MnFeGe (space group Pmmn) was studied in SevenNet-l3i5 (machine-learned potential), where its unit cell volume (Z = 2) equals 77.64 Å³ and its volume per atom equals 12.94 Å³.
Within r2SCAN, delafossite AgInO2 (space group R-3m) is found to have a unit cell volume (hexagonal axes) of 177.0 Å³ and a number of formula units Z of 3.
Within PBE, Ba<sub>2</sub>BiNbO<sub>6</sub> (space group Amm2) is found to have a unit cell volume (Z = 2) of 351.6 Å³.
InAl(BO<sub>3</sub>)<sub>2</sub> (space group R-3) was studied in r2SCAN, where its cell volume V (hexagonal axes, 30 atoms) equals 273.6 Å³ and its volume per atom equals 9.120 Å³.
wurtzite CdTe (space group P6<sub>3</sub>mc) was studied in Stillinger-Weber (force field), where its unit cell volume equals 135.9 Å³ and its number of formula units Z equals 2.
ilmenite-type MgSnO<sub>3</sub> was studied in PBE, where its volume of the unit cell (hexagonal axes) equals 351.4 Å³, its number of formula units Z equals 6 and its volume per atom equals 11.71 Å³.
Within PBEsol, Ta<sub>8</sub>Ni<sub>3</sub>Pt (space group P422) is found to have a cell volume of 188.9 Å³, a number of atoms in the cell of 12 and a volume per atom of 15.74 Å³.
Within rev-vdW-DF2, Nb<sub>2</sub>Sn<sub>2</sub>S<sub>5</sub>Se<sub>3</sub> (space group Cm) is found to have a unit-cell volume of 562.3 Å³, a number of formula units Z of 2 and a volume per atom of 23.43 Å³.
Rb<sub>2</sub>LiNi<sub>3</sub>F<sub>12</sub> (space group C2/m) was studied in PBE+U, where its unit-cell volume (Z = 2) equals 511.6 Å³.
Within LDA, Sc<sub>3</sub>Sb<sub>2</sub>Te (space group Immm) is found to have a cell volume (12 atoms) of 285.2 Å³.
ordered W<sub>0.6</sub>Mo<sub>0.4</sub> (space group R-3m) was studied in PBEsol, where its cell volume V (hexagonal axes, 15 atoms) equals 233.3 Å³ and its volume per atom equals 15.56 Å³.
BaMn<sub>3</sub>As<sub>3</sub> (space group P6<sub>3</sub>/m) was studied in MACE-MPA-0 (machine-learned potential), where its cell volume (Z = 2) equals 284.9 Å³.
Within optB88-vdW, Nb<sub>3</sub>N (space group P-6m2) is found to have a cell volume of 60.82 Å³ and a number of formula units Z of 1.
Within r2SCAN, Ti3TaCo8 (space group R3m) is found to have a unit cell volume (hexagonal axes, Z = 3) of 450.4 Å³ and a volume per atom of 12.51 Å³.
AlH<sub>8</sub>PO<sub>8</sub> (space group I-4c2) was studied in r2SCAN+rVV10, where its unit cell volume equals 677.5 Å³ and its number of atoms in the cell equals 72.
Within TM, Zr5GeN8 (space group I-4) is found to have a cell volume V of 307.4 Å³ and a number of formula units Z of 2.
HfGeO4 (space group I-4m2) was studied in LDA, where its volume of the unit cell (Z = 2) equals 143.6 Å³ and its volume per atom equals 11.97 Å³.
AgBiRuO<sub>4</sub> (space group Pnma) was studied in r2SCAN+rVV10, where its unit cell volume equals 363.4 Å³, its number of formula units Z equals 4 and its volume per atom equals 12.98 Å³.
Within MS0, Sr<sub>2</sub>YAgSe<sub>4</sub> (space group P2/m) is found to have a cell volume V of 220.6 Å³ and a number of formula units Z of 1.
Within r2SCAN, CaHgBi (space group F-43m) is found to have a cell volume V (12 atoms) of 377.7 Å³.
Ba2AlSi2O7Cl (space group P4bm) was studied in HSE06, where its cell volume V (26 atoms) equals 381.9 Å³.
MnO2 (space group I4/m) was studied in PBEsol (remark: not the ground state), where its cell volume (24 atoms) equals 266.9 Å³.
SrS<sub>3</sub> (space group P-42<sub>1</sub>m) was studied in r2SCAN, where its cell volume equals 180.6 Å³ and its number of atoms in the cell equals 8.
Within r2SCAN, Y<sub>2</sub>MgCoC (space group P4/mmm) is found to have a cell volume (5 atoms) of 95.50 Å³ and a volume per atom of 19.10 Å³.